First-principles data

We ran r2SCAN meta-GGA on orthorhombic InAlS3 (space group #36) and found that its Miller's delta is 0.052 pm/V.